Calculated properties

Task: estimate the PET-OMat-S (machine-learned potential) result for Cu2InGaS4 in I-4, No. 82.
Answer: conventional cell volume 326.2 Å³, number of formula units Z 2 and volume per atom 20.39 Å³

Task: estimate the r2SCAN+U+rVV10 result for VTcCl6 in P-31m, No. 162.
Answer: conventional cell volume (8 atoms) 199.8 Å³

Task: estimate the DFT (PBEsol) result for rock-salt thulium arsenide.
Answer: conventional cell volume 186.3 Å³, number of atoms in the cell 8 and volume per atom 23.28 Å³

Q: What does GFN1-xTB (tight binding) give for B2NAs in C2/m, No. 12 (remark: doubtful: the cells may differ in a second way, such as a distortion that only some of them made, so their differences needn't come from the stated change)?
A: The conventional cell volume is 163.0 Å³ and the number of atoms in the cell is 16.

Q: What does r2SCAN+rVV10 give for gamma-cuprous iodide?
A: The conventional cell volume is 213.9 Å³ and the number of formula units Z is 4.

Q: What does r2SCAN+rVV10 give for Tl3Sc3HfSe8 in R-3m?
A: The conventional cell volume (hexagonal axes, 45 atoms) is 1209 Å³.

Q: What does r2SCAN meta-GGA give for TiAl3-type HfGa3?
A: The conventional cell volume (Z = 2) is 134.3 Å³.

Q: What does r2SCAN+D3(BJ) give for In4Se3S in P2/m?
A: The conventional cell volume (16 atoms) is 462.2 Å³.

Task: estimate the rev-vdW-DF2 result for PbO (lead monoxide) in P4/nmm, No. 129.
Answer: conventional cell volume (4 atoms) 75.34 Å³

Q: What does LAK give for diamond cubic silicon in Fd-3m, No. 227?
A: The conventional cell volume (8 atoms) is 162.9 Å³.

Task: estimate the r2SCAN meta-GGA result for Zr4CN2O in Cmmm, No. 65.
Answer: conventional cell volume (Z = 2) 197.9 Å³ and volume per atom 12.37 Å³

Q: What does GFN1-xTB (tight binding) give for In4N3As in Amm2, No. 38?
A: The conventional cell volume (16 atoms) is 310.4 Å³.